Simulation summary

| compound | symmetry | case | functional | remark | result |
|---|---|---|---|---|---|
| LaAgAu | Pmma | - | r2SCAN | - | density of states at the Fermi energy 0.76 per eV per atom |
| Cd1 Mg6 O7 | R-3m | on the lattice of Mg6ZnO7 | r2SCAN | - | calculated VBM–CBM gap 3.40 eV |
| As2 Ba1 O8 Zn2 | P21/c | F_O defect, site 4e at 0.44 0.64 0.62, in the growth that favours it most | r2SCAN with HSE06 band edges | - | defect formation energy E^f for a mid-gap Fermi level 0.84 eV |
| SrV2O6 | Pnma | - | r2SCAN | - | average energy of the polar longitudinal-optic modes 61 meV |
| Ge2 Sb1 Te4 | C2/m | - | r2SCAN+rVV10 | - | Sb NQCC (absolute value) 68.8 MHz; highest Sb NQR frequency 18.8 MHz |
| Al2CS | I-42d | C vacancy | r2SCAN with HSE06 band edges | further charges may be stable | 300 K emission peak width (FWHM) for capture of a VBM hole by the +1 charge state 0.46 eV |
| Ca1 Ni12 P6 | R-3m | - | r2SCAN | - | ⟨V_Bader⟩(Ca) 14.8 Å3; ⟨V_Bader⟩(Ni) 11.5 Å3; ⟨V_Bader⟩(P) 14.3 Å3 |
| HgPuH2Cl8 | P-1 | - | r2SCAN+rVV10 shifted to the HSE06 gap | - | refractive index n at 37° from [100] (λ = 589 nm) 1.83; 589 nm refractive index along an indicatrix axis inclined at 39° to b 1.88; refractive index at 589 nm at 18° to the c axis 2.00 |
| Se1 Te4 Zn5 | P3m1 | at 300 K | r2SCAN+rVV10 | - | phononic part of the thermal conductivity 9.8 W/(m K); isotopically pure lattice thermal conductivity 10 W/(m K); κ_lat (grain size 100 nm) 4.5 W/(m K); lattice contribution to the thermal diffusivity 6.6 mm²/s; constant-volume volumetric heat capacity ρc_v 1.48 MJ/(m³ K); heat-capacity-weighted relative anharmonic linewidth (% of phonon frequency) 1.1 |
| Ge1 In1 S3 | P-31m | - | r2SCAN+rVV10 | - | single-layer electron affinity 4.42 eV; monolayer thickness t (top to bottom atomic plane) 3.38 Å; strain ε of the layer when freed from the bulk 0.0 %; d_interlayer (bulk) 6.55 Å; shortest interlayer contact 3.73 Å |
| C8H12Li2N2O13 | P21/m | (10-1) facet, O termination above 2 H | r2SCAN+rVV10 | - | specific surface energy 0.18 J m-2 |
| B4 Ca2 Ir1 Rh4 | Fmmm | - | r2SCAN | - | bulk modulus B_0 184 GPa |
| Al4 C5 Ti2 | R-3m | - | r2SCAN | - | zz component of the Ti electric-field-gradient tensor in its principal axis system 0.03 ×10²¹ V/m² |
| Pd2 Sb1 Sr2 | C2/c | - | r2SCAN+rVV10 | - | ε_2^inter(0.5 eV) 44; ε_2^inter(0.75 eV) 20; ε_2^inter(1 eV) 14; ε_2^inter(1.25 eV) 22; ε_2^inter(1.5 eV) 19; ε_2^inter(2 eV) 13 |
| Ni1 Pd1 | R-3m | - | optB88-vdW | - | magnetic moment per atom 0.54 μB/atom |
| half-Heusler LiGaSi | - | at 300 K | r2SCAN | - | phononic part of the thermal conductivity 11 W/(m K); isotopically pure lattice thermal conductivity 12 W/(m K); κ_lat (grain size 100 nm) 6.4 W/(m K); lattice contribution to the thermal diffusivity 5.2 mm²/s; constant-volume volumetric heat capacity ρc_v 2.19 MJ/(m³ K); heat-capacity-weighted relative anharmonic linewidth (% of phonon frequency) 1.4 |
| amorphous Ta0.7La0.3O2.2/4H-SiC interface | - | - | r2SCAN with hybrid band edges | a learned potential made the glass; this method failed a lab check: barrier for electrons | electron barrier height 0.494 eV |
| SrRh2Ga2 | Fddd | - | r2SCAN | - | mean atomic volume 20.4 Å^3/atom |
| Ag2 Hg1 S2 Sn1 Te2 | Fmm2 | - | HSE06 | - | calculated VBM–CBM gap 0.31 eV |
| C4H4N6S5 | P21/c | - | r2SCAN+D4 | - | electron band mass 3.09 m0 |
| tetragonal perovskite BaTiO3 | - | La_Ba defect | HSE06 | further charges may be stable; By its imaginary polar vibration the perfect crystal would distort at 0 K, and these numbers are for the undistorted form | (+/0) CTL above the VBM 3.35 eV; (+/0) CTL below the CBM 0.00 eV |
| β-Si3N4 | P63/m | Si_i defect | r2SCAN with HSE06 band edges | further charges may be stable | number of unpaired electrons per defect of charge -4 0.00 |
| LaAg4In | Cmmm | - | LDA | doubtful: it includes the strain energy of another functional's geometry | ΔE_f -0.23 eV/atom |
| I4/mmm XeF2(101) on P42/nmc ZrO2(001) | - | - | r2SCAN+rVV10 | - | interface separation energy 0.527 J m-2; closest atomic contact across the interface 2.48 Å; interface dipole potential -0.819 eV |